Calculated properties

Q: What does r2SCAN give for RaAl4 (I4/mmm)?
A: The N(EF) including spin-orbit coupling is 0.23 per eV per atom.

Q: What does r2SCAN+rVV10 with HSE06 band edges give for the point defect La_Ba in Ba2GeSb4S10 (P42/mbc) (under the most favorable growth conditions for the defect) (remark: further charges may be stable)?
A: The midgap formation energy is 0.26 eV.